{"compound": "HfMnAl", "space_group": "Imma, No. 74", "method": "DFT (r2SCAN)", "density [g/cm³]": 8.65, "energy above competing phases [meV/atom]": 1, "cohesive energy [eV/atom]": 4.81, "states at Fermi level [per eV per atom]": 0.72}
{"compound": "C8H19AlCl2N2", "space_group": "P2_1, No. 4", "method": "r2SCAN+rVV10", "elastic constant (C11) [GPa]": 23.3, "elastic constant (C12) [GPa]": 4.8, "elastic constant (C13) [GPa]": 3.6, "elastic constant (C22) [GPa]": 13.6, "elastic constant (C23) [GPa]": 8.1, "elastic constant (C33) [GPa]": 13.7}
{"compound": "cuprite cuprous oxide (110) covered by tetragonal silver indium selenide (101), fit 2", "method": "r2SCAN+rVV10", "work of separation [J/m²]": 0.943, "shortest distance across [Å]": 2.22, "interface dipole [eV]": 0.178}
{"compound": "K3F2Br", "space_group": "Immm, No. 71", "system": "+4.5% strain applied along the [100] axis", "method": "r2SCAN+rVV10", "energy relative to the unstrained cell [meV/atom]": 3.244, "uniaxial stress, positive in tension [GPa]": 0.926}
{"compound": "Sc2RuCo(110) surface", "space_group": "Fm-3m, No. 225", "system": "film thickness 8.8 Å", "method": "DFT (PBEsol)", "work function [eV]": 4.03}
{"compound": "MnGaSe3", "space_group": "Cmc2_1, No. 36", "method": "r2SCAN+rVV10", "plasma frequency [eV]": 1.35, "rms Fermi velocity [×10⁵ m/s]": 2.41, "resistivity times mean free path [×10⁻¹⁶ Ω m²]": 74.2, "lowest plasma frequency [eV]": 1.11, "highest plasma frequency [eV]": 1.65, "resistivity times mean free path along best axis [×10⁻¹⁶ Ω m²]": 54.3}
{"compound": "Ca2Ga1.5Al0.5O5", "space_group": "Ima2, No. 46", "system": "disordered solid solution", "method": "DFT (r2SCAN)", "mean nearest neighbour distances (Ga–O) [Å]": 1.94, "mean nearest neighbour distances (Al–O) [Å]": 1.86}
{"compound": "FeRh4Zn2Ge", "space_group": "P4/mmm, No. 123", "method": "DFT (r2SCAN)", "shear modulus [GPa]": 95.1, "Young's modulus [GPa]": 248, "Poisson ratio": 0.31, "density [g/cm³]": 10.5, "hydrostatic bulk modulus [GPa]": 213, "universal anisotropy index": 0.11}